Within r2SCAN+rVV10, the 189Os Mössbauer spectrum of CuOsBr6 in #12 is found to have an isomer shift against a source of ¹⁸⁹Ir (Os) of 1.06 mm/s.
Within r²SCAN, the 189Os Mössbauer spectrum of TlOsO4 in I41/a is found to have an isomer shift against a source of ¹⁸⁹Ir (Os) of -2.57 mm/s.
The 189Os Mössbauer spectrum of pyrite-type OsO2 was studied in r²SCAN, where its isomer shift against a source of ¹⁸⁹Ir (Os) equals 1.13 mm/s.
Within r²SCAN, the 189Os Mössbauer spectrum of Cs2Rb3OsO6 in #12 is found to have an isomer shift against a source of ¹⁸⁹Ir (Os) of -1.62 mm/s.